1. rock-salt VO: PBEsol V spin moment 1.52 μB